- film of L12 ScRh3(100) on rock-salt MgO(100): r2SCAN+rVV10 with HSE06 band edges (remark: this method failed a lab check: a barrier's change between two metals on one substrate) barrier height Φ_Bn 3.52 eV, barrier height Φ_Bp 3.17 eV
- film of hexagonal BaAg5(11-21) on orthorhombic Pb3O4(100): r2SCAN+rVV10 with HSE06 band edges (remark: this method failed a lab check: a barrier's change between two metals on one substrate) barrier height Φ_Bn -0.05 eV, barrier height Φ_Bp 1.79 eV